DFT results

HSE06+D3 run on NaBiSeS (space group Cc, #9) finished: magnetic moment = 0.00 μB/formula unit
r²SCAN run on Rh3Pt8Cu2 (space group P-1, #2) finished: magnetic moment = 0.00 μB/formula unit
HSE run on GaCoF6 (space group R-3, #148) (remark: another spin order may be lower) finished: magnetic moment = 4.0 μB/formula unit
r²SCAN run on Li3BaMg (space group Cm, #8) finished: magnetic moment = 0.34 μB/formula unit
TASK run on KLaRu2O6 (space group C2/m) (remark: another spin order may be lower) finished: magnetic moment = 4.00 μB/formula unit
r²SCAN run on Ti2Ge3Si (space group Pmma, #51) finished: magnetic moment = 0.00 μB/formula unit
revPBE run on TiBiMn2O6 (space group R3, #146) (remark: another spin order may be lower) finished: magnetic moment = 1.00 μB/formula unit
r2SCAN+U run on NiFeSiO4 (space group Imma, #74) (remark: the magnetic order is undecided) finished: magnetic moment = 6.00 μB/formula unit
r2SCAN+U+rVV10 run on tetragonal scheelite BiVO4 finished: magnetic moment = 0.00 μB/formula unit
r²SCAN run on RhCoHgGa (space group F-43m, #216) (remark: another spin order may be lower) finished: magnetic moment = 1.50 μB/formula unit
r²SCAN run on Cu3Au-type MnPt3 finished: magnetic moment = 4.55 μB/formula unit
r2SCAN+rVV10 run on Rb2NaIn3Te6 (space group P-3m1, #164) finished: magnetic moment = 0.00 μB/formula unit
r2SCAN+rVV10 run on SrCoN (space group P42/mmc) finished: magnetic moment = 0.00 μB/formula unit
HSEsol run on Sr8Hg7ZnS16 (space group P-1, #2) finished: magnetic moment = 0.00 μB/formula unit
r²SCAN run on CrCoAs (space group P-62m) (remark: not the ground state) finished: magnetic moment = 3.91 μB/formula unit
r2SCAN+rVV10 run on Fe3Cu (space group P63/mmc, #194) (remark: another spin order may be lower) finished: magnetic moment = 8.35 μB/formula unit